La4Lu (R-3m) (at 2 GPa) was studied in PET-MAD-S 1.6 (machine-learned potential), where its softest optical mode frequency at q = 0 (negative if unstable) equals -29.41 cm^-1. ZrW2S5Se (Cm) (at 6 GPa) was studied in r2SCAN+rVV10, where its softest optical mode frequency at q = 0 (negative if unstable) equals 52.18 cm^-1. rhombohedral ordered Zn₀.₅Mg₀.₅Se₀.₂₅Te₀.₇₅ (No. 160) (+2% uniaxial deformation along [112̄0], cell otherwise fixed) was studied in HSE06 hybrid DFT, where its softest optical mode frequency at q = 0 (negative if unstable) equals 33.36 cm^-1. Within MACE-MPA-0 (machine-learned potential), orthorhombic Al₃BP₃Sb (No. 38) is found to have a softest optical mode frequency at q = 0 (negative if unstable) of 84.19 cm^-1. Within DFT (PBEsol), SrAgIn (Imm2) (-1.5% biaxial strain in the (001) plane) is found to have a softest optical mode frequency at q = 0 (negative if unstable) of 64.41 cm^-1. Within Stillinger-Weber (force field), CdZn3Se3Te (Pmm2) is found to have a softest optical mode frequency at q = 0 (negative if unstable) of 62.38 cm^-1. Within rVV10, orthorhombic Au₂Se₃Si (No. 36) (in the Au₂SiS₃ lattice) is found to have a softest optical mode frequency at q = 0 (negative if unstable) of 33.52 cm^-1. HP-Bi₂O₃ ((101̄0) plane strained biaxially by -0.8%) was studied in DFT (PBEsol), where its softest optical mode frequency at q = 0 (negative if unstable) equals 41.59 cm^-1, its ε_∞ (isotropic average) equals 7.881 and its directionally averaged long-wavelength refractive index equals 2.807. In the lab, unstrained Bi2O3 (monoclinic, P21/c) shows a refractive index of 2.45 (at 589 nm, only one index listed). Ba2Y2O5 (C2/m) (-3% uniaxial strain along [100]) was studied in r2SCAN meta-GGA, where its softest optical mode frequency at q = 0 (negative if unstable) equals 87.51 cm^-1, its ε_∞ (isotropic average) equals 3.936 and its directionally averaged long-wavelength refractive index equals 1.984. Within PET-OMat-S (machine-learned potential), trigonal CNSiW (No. 156) is found to have a softest optical mode frequency at q = 0 (negative if unstable) of 148.5 cm^-1. Co2NiAl2 (R3m) was studied in PET-OMat-S (machine-learned potential), where its softest optical mode frequency at q = 0 (negative if unstable) equals 175.9 cm^-1. tetragonal Cr₈Mo (No. 139) was studied in DFT (PBEsol), where its softest optical mode frequency at q = 0 (negative if unstable) equals 164.1 cm^-1.